{"compound": "hexagonal FeDy6Sb2", "space_group": "P-62m", "method": "r2SCAN+rVV10", "magnetic moment at the iron sites with 4f moments omitted [Bohr magnetons]": -2.62}